{"formula": "Bi₂SnTe₄", "sg": "R3̄m", "case": "(0001) face", "xc": "r²SCAN+rVV10", "VBM depth below vacuum [eV]": 5.2}
{"formula": "Rb₂Ag(SCN)₃", "sg": "P2₁/c", "case": "(110) face, half a plane of Ag termination above Ag, from the bulk band edges", "xc": "DFT (r2SCAN)", "VBM depth below vacuum [eV]": 5.5}
{"formula": "Ba2TmCu3O6", "sg": "P4/mmm", "case": "(101) surface, ending in CuO over Ba, from the bulk band edges", "xc": "DFT (r2SCAN)", "remark": "4f levels left out", "VBM depth below vacuum [eV]": 3.7}
{"formula": "AgCuS", "sg": "Pnma", "case": "(001) surface, ending in Cu over Ag, from the bulk band edges", "xc": "hybrid DFT (HSE06)", "VBM depth below vacuum [eV]": 5.3}
{"formula": "BaNi(SO4)2", "sg": "C2/m", "case": "(110) surface, ending in O over S, O and 2 O, from the bulk band edges", "xc": "hybrid DFT (HSE06)", "VBM depth below vacuum [eV]": 9.9}
{"formula": "PbAlO(BO3)", "sg": "Pnma", "case": "(100) surface, ending in O (out of 3 O) over B, 2 O (out of 3 O) and O, from the bulk band edges", "xc": "hybrid DFT (HSE06)", "VBM depth below vacuum [eV]": 7.6}
{"formula": "NaGaO₂", "sg": "I4̄2d", "case": "(110) face, film thickness 5.5 Å", "xc": "hybrid DFT (HSE06)", "VBM depth below vacuum [eV]": 6.5}
{"formula": "Ca₅CoO₆", "sg": "C2/m", "case": "(111) face, Ca₂O₂ termination above CaCoO₂, from the bulk band edges", "xc": "hybrid DFT (HSE06)", "VBM depth below vacuum [eV]": 4.5}
{"formula": "YWB₄", "sg": "Pbam", "case": "(010) face, B termination above B and Y, from the bulk band edges", "xc": "hybrid DFT (HSE06)", "VBM depth below vacuum [eV]": 4.6}
{"formula": "SrPt2S4", "sg": "P21/m", "case": "(100) surface, ending in Sr over 2 S, from the bulk band edges", "xc": "hybrid DFT (HSE06)", "VBM depth below vacuum [eV]": 5.5}
{"formula": "MgV₈O₂₀", "sg": "P1̄", "case": "(001) face", "xc": "r²SCAN+rVV10", "VBM depth below vacuum [eV]": 5.5}
{"formula": "La₅Si₃N₉", "sg": "Cmce", "case": "(111) face, N termination above N (out of SiN), Si, half a plane of N, Si (out of SiN), LaN, N, N and La, from the bulk band edges", "xc": "DFT (r2SCAN)", "VBM depth below vacuum [eV]": 4.0}